Q: What does DFT (r2SCAN) give for SnGa5Ca2 in Cmcm, orthorhombic?
A: The colour CIELAB (L*) is 82, the colour CIELAB (a*) is 0.00, the colour CIELAB (b*) is -2 and the colour CIELAB (C*) is 2.

Task: estimate the SevenNet-0 (machine-learned potential) result for Ta3Nb3Zn2 in R32 (1 + 1 superlattice).
Answer: shear modulus (Hill average) 34.28 GPa, Young's modulus (Hill average) 96.47 GPa, highest zone-centre vibration of the computed cell 219.4 cm⁻¹, Poisson's ratio (Hill average) 0.407, longitudinal speed of sound in a polycrystal 4.366 km/s and transverse speed of sound in a polycrystal 1.730 km/s

Task: estimate the r2SCAN+rVV10 result for AlInZnSe4 in I-4, tetragonal (at 300 K).
Answer: frequency below which heat is carried in 100 nm grains (50%) 46 cm-1 and frequency below which heat is carried in 100 nm grains (90%) 86 cm-1

Task: estimate the r2SCAN+rVV10 result for SnO (001) [P4/nmm] grown on CdS (100) [F-43m].
Answer: work of separation 0.29 J/m², shortest distance across 3.09 Å and interface dipole -0.81 eV

Q: What does DFT (r2SCAN) give for a statistically disordered mixed crystal of Gd1.25Y0.75Ti2O7 in Fd-3m, cubic?
A: The volume is 11.9 Å³/atom.

Q: What does DFT (r2SCAN) give for Sc4O4S3 in Amm2?
A: The gap slope with pressure is 9.6 meV/GPa, the calculated gap slope with log volume is -1.12 eV, the calculated least direct gap slope with log volume is -0.94 eV and the hydrostatic bulk modulus is 117 GPa.

Task: estimate the DFT (r2SCAN) result for KIn3Cr2O14H6 in R-3m, rhombohedral.
Answer: energy above hull 0.0 meV/atom, cohesive energy 4.28 eV/atom and density 3.82 g/cm³

Q: What does DFT (r2SCAN) give for Ga2Zn3Ag3 in C2/m, monoclinic?
A: The states at the Fermi level is 0.21 per eV per atom.

Q: What does DFT (r2SCAN) give for YCu in Cmcm?
A: The absorption of a small sphere in water (400 to 700 nm) is 28 μm²/μm³ and the absorption of a small sphere in water (700 to 1350 nm) is 5.7 μm²/μm³.

Q: What does DFT (r2SCAN) give for PuPdCd2O6 in C2/m, monoclinic?
A: The sizes of spin moments (with spin-orbit coupling, Pu) is 1.81 μB.

Task: estimate the hybrid DFT (HSE06) result for SrMn7N10 in Pc.
Answer: calculated least direct gap 0.45 eV

Q: What does MS-B86bl give for CoIr2Fe in Pmmn, orthorhombic (+1% biaxial strain in the (001) plane)?
A: The density of states within about 0.2 eV of the Fermi level is 0.928 states/eV per atom, the spin polarisation near the Fermi level is 42.71 % and the largest spin moment on one atom is 2.455 μB.

Task: estimate the DFT (r2SCAN) result for AlPt5Cr2 in Pbam, orthorhombic.
Answer: resistivity times mean free path along worst axis 22.5 ×10⁻¹⁶ Ω m² and spin polarisation of current 20 %

Q: What does DFT (r2SCAN) give for the (111) surface of ScRh3B in Pm-3m (ending in B over ScRh3 and, on the other side, ending in ScRh3 over B)?
A: The mean surface energy is 2.31 J/m² and the mean tensile surface stress averaged over directions is 1.7 N/m.

Q: What does DFT (r2SCAN) give for IrLiNa2O4 in P2/m, monoclinic (at 600 K)?
A: The frequency below which heat is carried (50%) is 101 cm-1 and the frequency below which heat is carried (90%) is 479 cm-1.

Q: What does r2SCAN + SOC give for Ba5P2OS in Cmc21?
A: The valence spin splitting is 0.00 meV, the valence spin splitting coefficient α is 0.08 eV Å and the conduction spin splitting is 0.00 meV.

Q: What does DFT (r2SCAN) give for ZnAgPd2 in P4/mmm, tetragonal (on the lattice of Au2AgZn)?
A: The calculated band gap is 0.00 eV.

Task: estimate the hybrid DFT (HSE06) result for V2Be2MgO8 in P-3, trigonal (temperature: 300).
Answer: lattice thermal conductivity in its best direction at 300 K by the Boltzmann equation in HSE06 13.51 W/(m K), mean lattice thermal conductivity with one isotope of each element at 300 K by the Boltzmann equation in HSE06 12.04 W/(m K), share of the heat-carrying phonons' scattering that is by four-phonon collisions at 300 K by the Boltzmann equation in HSE06 4.8 %, free path beyond which half of the heat is carried at 300 K by the Boltzmann equation in HSE06 45.2 nm, lattice thermal conductivity along a at 300 K by the Boltzmann equation in HSE06 13.51 W/(m K) and lattice thermal conductivity along b at 300 K by the Boltzmann equation in HSE06 13.51 W/(m K)

Task: estimate the DFT (r2SCAN) result for Ga2Zn6Sr in P4/mmm, tetragonal.
Answer: mean Bader charge (Sr) 1.34 e, mean Bader charge (Zn) -0.06 e and mean Bader charge (Ga) -0.48 e

Q: What does r2SCAN+rVV10 with HSE06 band edges give for TbAs (100) [Fm-3m] on top of BaSrTi2O6 (110) [I4mm] [perovskite (100)] (remark: this method failed a lab check: a barrier's change between two metals on one substrate; 4f levels left out)?
A: The electron barrier is 0.178 eV and the hole barrier is 3.13 eV.

Task: estimate the DFT (r2SCAN) result for the (40-1) surface plane of Pd3Mo2 in C2/m, monoclinic.
Answer: surface energy 1.94 J/m2

Q: What does r2SCAN+rVV10 give for YAlO3 (100) [Pnma] grown on Rh2O3 (001) [Pbcn]?
A: The work of separation is 3.30 J/m², the shortest distance across is 1.86 Å and the interface dipole is -1.20 eV.

Task: estimate the r2SCAN+D3(BJ)-ATM result for SnAg2MgS4 in P-42m, tetragonal (-3% biaxial strain in the (001) plane).
Answer: energy relative to the unstrained cell 7.056 meV/atom and mean in-plane stress, positive in tension -1.626 GPa

Q: What does PBEsol + SOC give for Ir3ScB in Pm-3m, cubic?
A: The resistivity rise at 300 K is 0.35 % per K, the resistivity at 77 K is 5.4 μΩ cm, the resistivity of 8nm wire along best of three axes at 300 K is 46 μΩ cm, the current weighted mean free path at 300 K is 5.2 nm, the Drude lifetime at 300 K is 11 fs and the electronic thermal conductivity by Wiedemann Franz at 300 K is 26 W/(m K).